First-principles data

Q: What does r2SCAN+rVV10 give for NdSeCl (space group No. 14) (remark: 4f moments left out)?
A: The magnetic moment is 0.00 μB/formula unit.

Q: What does PBEsol give for lithium iron(III) oxide (space group No. 166) (remark: other calculations of this phase find no net moment)?
A: The magnetic moment is 1.0 μB/formula unit.

Task: estimate the r2SCAN result for Ni<sub>3</sub>GeSi<sub>5</sub> (space group No. 64).
Answer: magnetic moment 0.00 μB/formula unit

Q: What does r2SCAN+rVV10 give for AlNaS<sub>2</sub> (space group No. 164)?
A: The magnetic moment is 0.00 μB/formula unit.

Q: What does r2SCAN give for TiFeSiO<sub>5</sub> (space group No. 9)?
A: The magnetic moment is 0.00 μB/formula unit.

Task: estimate the rVV10 result for yttrium nickel borocarbide (space group No. 139).
Answer: magnetic moment 0.00 μB/formula unit

Q: What does r2SCAN give for IrFeY<sub>2</sub>Si<sub>2</sub> (space group No. 115)?
A: The magnetic moment is 0.09 μB/formula unit.

Q: What does AM05+U give for EuNi2Ga (space group P63/mmc) (remark: another spin order may be lower)?
A: The magnetic moment is 7.10 μB/formula unit.

Q: What does PBEsol give for TiReC2 (space group P63/mmc)?
A: The magnetic moment is 0.00 μB/formula unit.

Q: What does r2SCAN give for Al<sub>3</sub>GaAu<sub>2</sub> (space group No. 224)?
A: The magnetic moment is 0.00 μB/formula unit.

Task: estimate the r2SCAN result for ZnSrGe (space group No. 194).
Answer: magnetic moment 0.00 μB/formula unit

Task: estimate the r2SCAN+U result for cubic quadruple perovskite Mn<sub>7</sub>PbO<sub>12</sub>.
Answer: magnetic moment 27.0 μB/formula unit

Q: What does r2SCAN give for Rb6ZrF12 (space group R-3)?
A: The magnetic moment is 2.00 μB/formula unit.

Q: What does PBE give for PdSrO<sub>3</sub> (space group No. 63)?
A: The magnetic moment is 0.00 μB/formula unit.

Task: estimate the MS-PBEl result for NiAs-type chromium monotelluride (space group No. 194).
Answer: magnetic moment 4.00 μB/formula unit

Task: estimate the LDA result for VMnO<sub>4</sub> (space group No. 63) (remark: other calculations of this phase find no net moment).
Answer: magnetic moment 2.04 μB/formula unit

Task: estimate the r2SCAN+rVV10 result for Al<sub>2</sub>CS (space group No. 164).
Answer: magnetic moment 0.00 μB/formula unit

Q: What does PBEsol give for Co<sub>8</sub>Fe<sub>2</sub>Nb (space group No. 12) (remark: another spin order may be lower)?
A: The magnetic moment is 14.13 μB/formula unit.

Q: What does r2SCAN give for OsSn<sub>11</sub>Ba<sub>4</sub>O<sub>16</sub> (space group No. 1) (remark: the magnetic order is undecided)?
A: The magnetic moment is 2.00 μB/formula unit.

Q: What does r2SCAN+rVV10 give for Rh<sub>2</sub>Y<sub>5</sub>O<sub>12</sub> (space group No. 12)?
A: The magnetic moment is 3.00 μB/formula unit.

Q: What does LAK give for Mn<sub>3</sub>Mg<sub>2</sub>LiO<sub>8</sub> (space group No. 160) (remark: another spin order may be lower)?
A: The magnetic moment is 8.03 μB/formula unit.

Task: estimate the r2SCAN+U result for UInSr<sub>2</sub>O<sub>6</sub> (space group No. 14).
Answer: magnetic moment 0.00 μB/formula unit

Q: What does r2SCAN+U+rVV10 give for Ca2Mn2AsBr5 (space group P-3m1, no. 164)?
A: The magnetic moment is 0.00 μB/formula unit.

Q: What does r2SCAN give for stannite CoCu<sub>2</sub>SiS<sub>4</sub>?
A: The magnetic moment is 0.00 μB/formula unit.

Task: estimate the r2SCAN+rVV10 result for PtTe<sub>7</sub>Se<sub>32</sub> (space group No. 1).
Answer: magnetic moment 0.00 μB/formula unit

Q: What does PBE give for PbCa<sub>3</sub>H<sub>2</sub> (space group No. 63)?
A: The magnetic moment is 0.00 μB/formula unit.

Task: estimate the r2SCAN result for Mn<sub>2</sub>NaGe<sub>2</sub> (space group No. 139).
Answer: magnetic moment 0.00 μB/formula unit

Q: What does r2SCAN give for Sn<sub>4</sub>SrK<sub>2</sub> (space group No. 11)?
A: The magnetic moment is 0.00 μB/formula unit.

Task: estimate the r2SCAN+rVV10 result for Na<sub>5</sub>Sb<sub>4</sub> (space group No. 139).
Answer: magnetic moment 0.00 μB/formula unit

Task: estimate the rev-vdW-DF2 result for Al2TeSe (space group P3m1).
Answer: magnetic moment 0.00 μB/formula unit

Task: estimate the r2SCANh result for CuNi3O4 (space group I4/mcm).
Answer: magnetic moment 0.00 μB/formula unit

Q: What does r2SCAN give for AlGeTe<sub>3</sub> (space group No. 148)?
A: The magnetic moment is 0.00 μB/formula unit.